Calculated properties

When rhombohedral As3 Ga5 N2 (R3m) is calculated with HISS, the theoretical bandgap energy is 0.0 eV.

When YCo2As2 (I4/mmm) is calculated with r2SCAN meta-GGA, the barycentre of the filled part of the As 4p band referenced to the Fermi energy is -4.96 eV.

When CaLa2HfO6 (R3) is calculated with r2SCAN meta-GGA, the C11 is 245 GPa, the C12 is 118 GPa, the C13 is 66.3 GPa, the C33 is 127 GPa, the C44 is 59.0 GPa and the C14 is 1.8 GPa.

When orthorhombic Pd1 Pt4 Ti1 (Cmmm) is calculated with r2SCAN meta-GGA, the heat of formation is -0.6 eV atom⁻¹.

We ran r2SCAN meta-GGA on Gd2AlGe6 (C2/m) and found that its Gd-5d N(EF) per eV per Gd atom is 0.38, its Gd-4f N(EF) per eV per Gd atom is 0.061, its Al-3p N(EF) per eV per Al atom is 0.064, its Ge-4s N(EF) per eV per Ge atom is 0.042 and its Ge-4p N(EF) per eV per Ge atom is 0.16.

When a (10-14) slab of rhombohedral Gd1 Lu3 O6 (R3) is calculated with r2SCAN meta-GGA, the surface energy σ is 1.6 J/m^2.

When La2Si2O7(001) (P21/c) on top of CaCN2(01-12) (R-3m) is calculated with r2SCAN+rVV10 with HSE06 band edges, the valence band offset (film relative to the substrate) is -1.78 eV and the conduction band offset (film relative to the substrate) is 0.319 eV.

When monoclinic K2 Li1 Np1 S4 (P2/m) is calculated with r2SCAN meta-GGA, the heat of formation is -1.5 eV atom⁻¹.

We ran r2SCAN with HSE06 band edges on N on O's site in Ba2YTaO6 (Fm-3m) (remark: further charges may be stable; The perfect crystal gains by a distortion that a defect or a carrier set off in another calculation, so it is probably unstable at 0 K, and these numbers are for the undistorted form) and found that its E_ZPL (electron capture, initial charge 0) is 3.07 eV, its dFC (electron capture, initial charge state 0) is 1.28 eV, its average phonon energy ⟨ħω⟩ for electron trapping at a defect of charge 0 is 48 meV, its Huang–Rhys factor (lower bound) for electron capture in the 0 charge state is 26.5, its classical energy barrier to non-radiative electron capture by the defect in charge state 0 is 0.63 eV and its vertical emission energy for radiative electron capture by the 0 state is 1.80 eV.

When orthorhombic Cr1 Mo1 Zr1 (Imma) is calculated with r2SCAN meta-GGA, the closest Mo–Mo contact distance is 2.59 Å, the closest Cr–Cr contact distance is 2.61 Å and the NN Zr–Cr separation is 3.05 Å.

We ran rSCAN on cubic Pd1 Si1 (P213) and found that its mean density of states in a window of roughly ±0.2 eV centred on EF is 0.311 states/eV per atom.

When cubic Ir1 Pd1 Ti6 (Pm-3) is calculated with SevenNet-l3i5 (machine-learned potential), the V/N is 16 Å3/atom.

We ran r2SCAN meta-GGA on trigonal Mg6 N4 O5 Ti3 (P-3m1) and found that its theoretical bandgap energy is 0.0 eV.

We ran r2SCAN+rVV10 on triclinic C20H11Br2NO2 (P-1) and found that its electron density-of-states effective mass is 6.6 mₑ, its CB effective density of states at 300 K is 4.3e+20 cm⁻³, its energy separation between the two lowest conduction bands is 0.13 eV, its mh* is 12 mₑ, its m*_DOS,h is 8.5 mₑ and its hole effective density of states (Nv) at 300 K is 6.2e+20 cm⁻³.

When the junction between AlAs and In0.4375Al0.5625P, (001) orientation, at the in-plane lattice constant of AlAs is calculated with HSE06 + SOC, the valence band offset (first layer relative to the second layer) is 0.236 eV, the theoretical energy gap of the first layer is 1.99 eV and the theoretical energy gap of the second layer is 2.15 eV.

When YOBr on HfS2 is calculated with r2SCAN+rVV10 with HSE06 band edges, the conduction band offset (top layer relative to the bottom layer) is 2.74 eV.

When tetragonal Cl5 Tl2 V1 (P4/mmm) is calculated with r2SCAN+U+rVV10, the 6s-projected electron count per Tl site in the occupied bands is 2.0, the centre of gravity of the occupied Tl 6s states with respect to the top of the valence band is -3.34 eV, the 6p-projected electron count per Tl site in the occupied bands is 0.7, the 3d-projected electron count per V site in the occupied bands is 3.4, the centre of gravity of the occupied V 3d states with respect to the top of the valence band is -1.86 eV and the 3p-projected electron count per Cl site in the occupied bands is 5.4.

When HfTi2Ni2Pd2As4 (Pm) is calculated with r2SCAN + SOC (remark: The undoped crystal's own electrons and holes change the coefficient by 10 μV/K or more up to 10²⁰ per cm³ at 300 K, up to 10²¹ at 600 K and up to 10²¹ at 900 K, and the second set's often at heavier doping and lower temperature too. Those values, of which some even have their sign reversed, hang on the overlap, and on giving electrons and holes the same relaxation time. r2SCAN can close a real gap. HSE06 gives these bands no gap), the Seebeck coefficient at zero doping and T = 300 K is -6 μV K⁻¹, the Seebeck coefficient at zero doping and T = 600 K is 4 μV K⁻¹ and the Seebeck coefficient at zero doping and T = 900 K is 7 μV K⁻¹.

We ran GFN1-xTB (tight binding) on trigonal Ge1 Si5 (P-3m1) and found that its lowest Γ-point phonon frequency excluding acoustic modes (imaginary reported as negative) is 49.05 cm^-1.

When Nd3Si6N11 (P4bm) is calculated with r2SCAN, of the electrons alone, at long wavelengths, the index of refraction (n) is 2.251 and the linear birefringence is 0.071.

When hexagonal Br1 Ce1 Cl1 H1 (P63mc) is calculated with r2SCAN+rVV10, the CBM effective mass is 35.00 mₑ.

When cubic Ag1 Al1 Cu1 Hf1 (F-43m) is calculated with DFT-LDA, the mean density of states in a window of roughly ±0.2 eV centred on EF is 0.316 states/eV per atom and the mean Fermi velocity ⟨vF⟩ is 7.389 10⁵ m/s.

When MnTiS4 (P2/m) is calculated with r2SCAN+rVV10, the 3d-projected electron count per Mn site in the occupied bands is 5.3, the centre of gravity of the occupied Mn 3d states with respect to the top of the valence band is -3.82 eV, the 3d-projected electron count per Ti site in the occupied bands is 2.6, the 3p-projected electron count per S site in the occupied bands is 4.5 and the centre of gravity of the occupied S 3p states with respect to the top of the valence band is -3.22 eV.

When rhombohedral Sb2 Y1 Zr1 (R-3m) is calculated with r2SCAN+rVV10, the L* is 70, the CIELAB red-green coordinate a* is 0.00, the b* coordinate in CIELAB colour space is 0.00 and the CIELAB chroma is 0.00.

We ran r2SCAN meta-GGA on trigonal O6 Pt1 Sr1 W1 (P312) and found that its C11 is 206 GPa, its C12 is 114 GPa, its C13 is 69.1 GPa, its C33 is 103 GPa, its C44 is 40.4 GPa and its C15 is 11.7 GPa.

When hexagonal Mo1 O3 (P63) is calculated with r2SCAN meta-GGA, the 4d-projected electron count per Mo site in the occupied bands is 3.3, the centre of gravity of the occupied Mo 4d states with respect to the top of the valence band is -3.91 eV, the 2p-projected electron count per O site in the occupied bands is 4.7 and the centre of gravity of the occupied O 2p states with respect to the top of the valence band is -2.25 eV.

We ran RPBE on the (010) surface of MnPd4In (Cmcm) and found that its ΔE_O (RPBE) is 0.49 eV, its ΔE_CO* (RPBE) is -0.90 eV and its difference in adsorption energy (O minus CO) calculated with the RPBE functional is 1.39 eV.

When the junction between Sr0.5Pb0.5Zr0.75Sn0.25O3 and Ca0.5Pb0.5HfO3, (001) orientation, at the in-plane lattice constant of BaHf0.75Ti0.25O3 is calculated with a dielectric-dependent hybrid + SOC, the valence band offset (first layer relative to the second layer) is -0.217 eV, the theoretical energy gap of the first layer is 4.456 eV and the theoretical energy gap of the second layer is 4.431 eV.

When orthorhombic Co5 Ti6 (Cmmm) is calculated with r2SCAN meta-GGA, the DOS at the Fermi level is 0.70 per eV per atom.

When monoclinic Ce1 Li1 Se3 Tl1 (P21/m) is calculated with r2SCAN+rVV10, the avg. Bader vol. (Li) is 3.6 Å³, the avg. Bader vol. (Tl) is 31.2 Å³, the avg. Bader vol. (Ce) is 19.7 Å³ and the avg. Bader vol. (Se) is 36.8 Å³.

When triclinic Ag1 Cl8 Mn2 Pb1 (P-1) is calculated with r2SCAN+U+rVV10, the heat of formation is -1.2 eV atom⁻¹.

When rhombohedral Ge1 P2 S6 (R3) is calculated with r2SCAN+rVV10 (remark: without LO-TO splitting), the highest-frequency Γ mode without LO–TO splitting is 560 cm^-1.